First-principles data

We ran r²SCAN+rVV10 on CrNi2Se6 (space group C2/m, No. 12) and found that its DOS at the Fermi level is 0.31 per eV per atom.
When InAuZr6 (space group P4/mmm, No. 123) is calculated with r²SCAN, the DOS at the Fermi level is 0.88 per eV per atom.
When ordered Mg0.5Zn0.5Ag (space group P4/mmm, No. 123) is calculated with r²SCAN, the DOS at the Fermi level is 0.26 per eV per atom.
When ordered Hf0.375Zr0.5Ti0.125 (space group Pmm2, No. 25) is calculated with r²SCAN, the DOS at the Fermi level is 1.08 per eV per atom.
When BiAg5Se5 (space group C2/m, No. 12) is calculated with r²SCAN, the DOS at the Fermi level is 0.37 per eV per atom.
We ran r²SCAN on AuIr2RhLa6 (space group R3, No. 146) and found that its DOS at the Fermi level is 0.65 per eV per atom.
When Ti8BiSb2 (space group C2/m) is calculated with r²SCAN, the DOS at the Fermi level is 0.55 per eV per atom.
When ScTi2Mo (space group P4/mmm) is calculated with r²SCAN, the DOS at the Fermi level is 0.89 per eV per atom.
When FeTaHf (space group I4mm, No. 107) is calculated with r²SCAN, the DOS at the Fermi level is 0.75 per eV per atom.
We ran r²SCAN on InPtPu (space group P-62m, No. 189) and found that its DOS at the Fermi level is 0.96 per eV per atom.
We ran r²SCAN on RhZr2Si (space group Pmc21, No. 26) and found that its DOS at the Fermi level is 0.80 per eV per atom.
When Ag3PdTi8 (space group P4/mmm, No. 123) is calculated with r²SCAN, the DOS at the Fermi level is 0.54 per eV per atom.
When SnGa2ZnSr (space group Imm2, No. 44) is calculated with r²SCAN, the DOS at the Fermi level is 0.18 per eV per atom.
When Pd2CaSi2 (space group I4/mmm, No. 139) is calculated with r²SCAN, the DOS at the Fermi level is 0.51 per eV per atom.
We ran r²SCAN on PtCrTi2N (space group P4/mmm, No. 123) and found that its DOS at the Fermi level is 0.52 per eV per atom.
When Zn9Cu4La11 (space group Cmmm, No. 65) is calculated with r²SCAN, the DOS at the Fermi level is 0.82 per eV per atom.
When HgLi2Rb3F8 (space group P-3m1, No. 164) is calculated with r²SCAN, the DOS at the Fermi level is 0.60 per eV per atom.
When BiPtPd14 (space group Amm2, No. 38) is calculated with r²SCAN, the DOS at the Fermi level is 1.34 per eV per atom.
When Zn2NiTi (space group F-43m, No. 216) is calculated with r²SCAN, the DOS at the Fermi level is 0.42 per eV per atom.
We ran r²SCAN on In4Pt2Sr (space group Pnma, No. 62) and found that its DOS at the Fermi level is 0.40 per eV per atom.
We ran r²SCAN on Ga21Ni10Dy4 (space group C2/m, No. 12) and found that its DOS at the Fermi level is 0.28 per eV per atom.
We ran r²SCAN+rVV10 on C16H8Br6IS12 (space group P-1) and found that its DOS at the Fermi level is 0.11 per eV per atom.
When FeB-type TiSi (space group Pnma, No. 62) is calculated with r²SCAN, the DOS at the Fermi level is 0.24 per eV per atom.
When Sn2ZnMg2 (space group Ibam, No. 72) is calculated with r²SCAN, the DOS at the Fermi level is 0.36 per eV per atom.
We ran r²SCAN+rVV10 on Pb2AgCs3Br9 (space group P-3m1, No. 164) and found that its DOS at the Fermi level is 0.32 per eV per atom.
When Ir4Ru3Fe (space group C2/m, No. 12) is calculated with r²SCAN, the DOS at the Fermi level is 0.88 per eV per atom.
When Au4Ag4Sb (space group I4/mmm, No. 139) is calculated with r²SCAN, the DOS at the Fermi level is 0.29 per eV per atom.
We ran r²SCAN on MoZrB3 (space group Cmcm, No. 63) and found that its DOS at the Fermi level is 0.24 per eV per atom.
When ZnV2 (space group Fmmm, No. 69) is calculated with r²SCAN, the DOS at the Fermi level is 0.70 per eV per atom.
When BiSc6As3P2 (space group C2/m, No. 12) is calculated with r²SCAN, the DOS at the Fermi level is 0.14 per eV per atom.
When Au2NaFr2 (space group C2/c, No. 15) is calculated with r²SCAN, the DOS at the Fermi level is 0.38 per eV per atom.
We ran r²SCAN+rVV10 on Bi2Sr6PSe (space group P21/c, No. 14) and found that its DOS at the Fermi level is 0.27 per eV per atom.